First-principles data

GdRh2 [Fd-3m]
functional: optB88-vdW
unit cell volume (Z = 8): 432.2 Å³
volume per atom: 18.01 Å³

Cd4 S1 Sb2 [I4/mmm]
functional: GGA-PBEsol
unit cell volume (14 atoms): 373.2 Å³

Br4 Cs2 I2 Mn1 Sr1 [I4/mmm]
functional: r²SCAN
unit cell volume (20 atoms): 790.2 Å³

thallium arsenide (TlAs) [P-1]
functional: r2SCAN+rVV10
unit cell volume: 109.0 Å³
number of atoms in the cell: 4

ordered Mg<sub>0.75</sub>Cd<sub>0.25</sub>Te [P-4m2]
functional: r2SCAN+rVV10
unit cell volume (8 atoms): 269.4 Å³

calcium lanthanum niobium oxide (Ca<sub>2</sub>LaNbO<sub>6</sub>) [C2/m]
functional: vdW-DF2
unit cell volume: 305.6 Å³
number of atoms in the cell: 20
volume per atom: 15.28 Å³

intermetallic Fe<sub>5</sub>PtPdNi<sub>3</sub> [Amm2]
functional: PET-OMat-S (machine-learned potential)
unit cell volume: 245.9 Å³
number of formula units Z: 2

strontium iridium gallium silicide (Sr<sub>2</sub>Ir<sub>2</sub>GaSi) [P4mm]
functional: r²SCAN
unit cell volume (Z = 1): 139.5 Å³
volume per atom: 23.25 Å³

strontium tin selenide (SrSn<sub>2</sub>Se<sub>4</sub>) [Fdd2]
functional: GGA-PBE
unit cell volume (224 atoms): 6996 Å³

potassium nickel fluoride (K<sub>2</sub>Ni<sub>3</sub>F<sub>12</sub>) [P-4m2]
functional: r2SCAN+U
unit cell volume (17 atoms): 231.5 Å³
volume per atom: 13.62 Å³

iron oxychloride (FeOCl) [Pmmn]
functional: optB88-vdW
unit cell volume (6 atoms): 97.08 Å³

intermetallic Pt<sub>2</sub>Co<sub>5</sub>Ni<sub>3</sub> [P3m1]
functional: PET-OMat-S (machine-learned potential)
unit cell volume (Z = 1): 120.9 Å³

H1 In1 Si1 Sr1 [P-3m1]
functional: r2SCAN+rVV10
unit cell volume: 169.8 Å³
number of atoms in the cell: 8
volume per atom: 21.23 Å³

Ge2 N4 Si1 [R3m]
functional: GGA-PBE
unit cell volume (hexagonal axes): 404.4 Å³
number of atoms in the cell: 42

silver zinc bromide (Ag<sub>2</sub>ZnBr<sub>4</sub>) [I-4]
functional: SevenNet-0 (machine-learned potential)
unit cell volume (Z = 2): 441.9 Å³
volume per atom: 31.57 Å³

MoMnGaC [P-3m1]
functional: r²SCAN
unit cell volume: 98.06 Å³
number of atoms in the cell: 8

cadmium magnesium oxide (CdMg<sub>3</sub>O<sub>4</sub>) [P-4m2]
functional: SCAN0
unit cell volume: 100.8 Å³
number of formula units Z: 1

NaBa3GaAs2Te2 [P21/c]
functional: r2SCAN+rVV10
unit cell volume: 1223 Å³
number of atoms in the cell: 36

intermetallic V<sub>15</sub>Nb [Cmmm]
functional: PET-OMat-S (machine-learned potential)
unit cell volume: 440.7 Å³
number of atoms in the cell: 32
volume per atom: 13.77 Å³

Ta2CAs [P63/mmc]
functional: r²SCAN
unit cell volume (8 atoms): 113.6 Å³

silver indium telluride (AgIn<sub>5</sub>Te<sub>8</sub>) [C2]
functional: PET-OMat-S (machine-learned potential)
unit cell volume: 1037 Å³
number of atoms in the cell: 28

yttrium scandate (YScO<sub>3</sub>) [R-3c]
functional: GGA-PBEsol
unit cell volume (hexagonal axes, 30 atoms): 369.0 Å³
volume per atom: 12.30 Å³

FeTaO4 [I41md]
functional: r2SCAN+U
unit cell volume (24 atoms): 267.4 Å³
volume per atom: 11.14 Å³

zinc-blende gallium phosphide
functional: GFN1-xTB (tight binding)
unit cell volume (Z = 4): 180.3 Å³